{"compound": "Ba-Zn-In-Ga compound Ba2Zn3In4Ga", "space_group": "P-4m2", "method": "r2SCAN", "reflectance at 450 nm [%]": 58, "reflectance at 550 nm [%]": 54, "reflectance at 633 nm [%]": 57, "reflectance at 650 nm [%]": 58}
{"compound": "Mo-Rh-Pt compound MoRh4Pt4", "space_group": "I4/mmm", "method": "r2SCAN", "reflectance at 450 nm [%]": 74, "reflectance at 550 nm [%]": 76, "reflectance at 633 nm [%]": 76, "reflectance at 650 nm [%]": 76}
{"compound": "Ti-Nb-Rh compound Ti2Nb2Rh", "space_group": "I4/mmm", "method": "r2SCAN", "reflectance at 450 nm [%]": 54, "reflectance at 550 nm [%]": 62, "reflectance at 633 nm [%]": 65, "reflectance at 650 nm [%]": 66}
{"compound": "strontium ruthenium phosphide (SrRuP)", "space_group": "P4/nmm", "method": "r2SCAN+rVV10", "reflectance at 450 nm [%]": 31, "reflectance at 550 nm [%]": 41, "reflectance at 633 nm [%]": 43, "reflectance at 650 nm [%]": 42}
{"compound": "palladium bismuth arsenide (Pd8Bi2As)", "space_group": "C2/m", "method": "r2SCAN", "reflectance at 450 nm [%]": 50, "reflectance at 550 nm [%]": 56, "reflectance at 633 nm [%]": 58, "reflectance at 650 nm [%]": 59}
{"compound": "Nb-Mo-Ir compound Nb5Mo4Ir", "space_group": "P4/mmm", "method": "r2SCAN", "reflectance at 450 nm [%]": 55, "reflectance at 550 nm [%]": 60, "reflectance at 633 nm [%]": 65, "reflectance at 650 nm [%]": 66}
{"compound": "Pd2SrAsH", "space_group": "Cmcm", "method": "r2SCAN", "reflectance at 450 nm [%]": 33, "reflectance at 550 nm [%]": 31, "reflectance at 633 nm [%]": 34, "reflectance at 650 nm [%]": 34}
{"compound": "scandium nickel germanide (Sc2Ni3Ge)", "space_group": "P6_3/mmc", "method": "r2SCAN", "reflectance at 450 nm [%]": 54, "reflectance at 550 nm [%]": 56, "reflectance at 633 nm [%]": 56, "reflectance at 650 nm [%]": 57}
{"compound": "Nb-Co-Ni compound NbCoNi4", "space_group": "F-43m", "method": "r2SCAN", "reflectance at 450 nm [%]": 56, "reflectance at 550 nm [%]": 60, "reflectance at 633 nm [%]": 64, "reflectance at 650 nm [%]": 65}
{"compound": "calcium zinc germanide (Ca2ZnGe3)", "space_group": "P6_3/mmc", "method": "r2SCAN", "reflectance at 450 nm [%]": 50, "reflectance at 550 nm [%]": 52, "reflectance at 633 nm [%]": 50, "reflectance at 650 nm [%]": 50}
{"compound": "Ce-Au-In compound CeAuIn", "space_group": "P-62m", "method": "r2SCAN", "reflectance at 450 nm [%]": 46, "reflectance at 550 nm [%]": 51, "reflectance at 633 nm [%]": 59, "reflectance at 650 nm [%]": 59}
{"compound": "Cu-Zn-Ga compound Cu6ZnGa2", "space_group": "C2/m", "method": "r2SCAN", "reflectance at 450 nm [%]": 57, "reflectance at 550 nm [%]": 67, "reflectance at 633 nm [%]": 72, "reflectance at 650 nm [%]": 73}
{"compound": "Ba-In-Ga compound BaIn3Ga", "space_group": "I4mm", "method": "r2SCAN", "reflectance at 450 nm [%]": 66, "reflectance at 550 nm [%]": 61, "reflectance at 633 nm [%]": 59, "reflectance at 650 nm [%]": 59}
{"compound": "Sc-Au-Al compound ScAu2Al2", "space_group": "P4/nmm", "method": "r2SCAN", "reflectance at 450 nm [%]": 51, "reflectance at 550 nm [%]": 50, "reflectance at 633 nm [%]": 50, "reflectance at 650 nm [%]": 50}
{"compound": "Pd-Sn compound Pd7Sn", "space_group": "Fm-3m", "method": "r2SCAN", "reflectance at 450 nm [%]": 55, "reflectance at 550 nm [%]": 65, "reflectance at 633 nm [%]": 67, "reflectance at 650 nm [%]": 68}
{"compound": "Pt2InSn2", "space_group": "P63/mmc", "method": "r2SCAN", "reflectance at 450 nm [%]": 59, "reflectance at 550 nm [%]": 54, "reflectance at 633 nm [%]": 54, "reflectance at 650 nm [%]": 55}
{"compound": "lanthanum gold nitride (La3AuN)", "space_group": "Cmcm", "method": "r2SCAN+rVV10", "reflectance at 450 nm [%]": 37, "reflectance at 550 nm [%]": 49, "reflectance at 633 nm [%]": 52, "reflectance at 650 nm [%]": 52}
{"compound": "palladium oxide (Pd7O8)", "space_group": "Pm-3", "method": "r2SCAN", "reflectance at 450 nm [%]": 39, "reflectance at 550 nm [%]": 48, "reflectance at 633 nm [%]": 46, "reflectance at 650 nm [%]": 46}
{"compound": "Ba2Pd6PtSb", "space_group": "C2/m", "method": "r2SCAN", "reflectance at 450 nm [%]": 52, "reflectance at 550 nm [%]": 52, "reflectance at 633 nm [%]": 53, "reflectance at 650 nm [%]": 53}
{"compound": "scandium zinc boride (Sc2ZnB6)", "space_group": "Pbam", "method": "r2SCAN", "reflectance at 450 nm [%]": 42, "reflectance at 550 nm [%]": 42, "reflectance at 633 nm [%]": 43, "reflectance at 650 nm [%]": 44}
{"compound": "Y-Zr-Ru compound Y2ZrRu3", "space_group": "Cmmm", "method": "r2SCAN", "reflectance at 450 nm [%]": 38, "reflectance at 550 nm [%]": 45, "reflectance at 633 nm [%]": 51, "reflectance at 650 nm [%]": 51}
{"compound": "Ag3SnSe2S2", "space_group": "C2", "method": "r2SCAN+rVV10", "reflectance at 450 nm [%]": 17, "reflectance at 550 nm [%]": 21, "reflectance at 633 nm [%]": 20, "reflectance at 650 nm [%]": 18}
{"compound": "BaCu2Al3", "space_group": "Cmcm", "method": "r2SCAN", "reflectance at 450 nm [%]": 58, "reflectance at 550 nm [%]": 57, "reflectance at 633 nm [%]": 57, "reflectance at 650 nm [%]": 57}
{"compound": "cobalt rhodium silicide (Co2RhSi2)", "space_group": "P4/mbm", "method": "r2SCAN", "reflectance at 450 nm [%]": 38, "reflectance at 550 nm [%]": 40, "reflectance at 633 nm [%]": 41, "reflectance at 650 nm [%]": 42}
{"compound": "Co2CaGeC", "space_group": "Cmcm", "method": "r2SCAN", "reflectance at 450 nm [%]": 48, "reflectance at 550 nm [%]": 52, "reflectance at 633 nm [%]": 51, "reflectance at 650 nm [%]": 50}
{"compound": "Ba-In-Sn compound BaIn3Sn2", "space_group": "C2/m", "method": "r2SCAN", "reflectance at 450 nm [%]": 62, "reflectance at 550 nm [%]": 63, "reflectance at 633 nm [%]": 63, "reflectance at 650 nm [%]": 63}
{"compound": "Zr4AuC2Bi", "space_group": "P-6m2", "method": "r2SCAN", "reflectance at 450 nm [%]": 41, "reflectance at 550 nm [%]": 52, "reflectance at 633 nm [%]": 52, "reflectance at 650 nm [%]": 51}
{"compound": "Pd2ZnAl2", "space_group": "P4/mbm", "method": "r2SCAN", "reflectance at 450 nm [%]": 61, "reflectance at 550 nm [%]": 63, "reflectance at 633 nm [%]": 58, "reflectance at 650 nm [%]": 57}
{"compound": "Cu-Au-Zn compound Cu3AuZn2", "space_group": "C2/c", "method": "r2SCAN", "reflectance at 450 nm [%]": 50, "reflectance at 550 nm [%]": 67, "reflectance at 633 nm [%]": 78, "reflectance at 650 nm [%]": 81}
{"compound": "Ti2AsSe6", "space_group": "C2/m", "method": "r2SCAN+rVV10", "reflectance at 450 nm [%]": 30, "reflectance at 550 nm [%]": 34, "reflectance at 633 nm [%]": 36, "reflectance at 650 nm [%]": 36}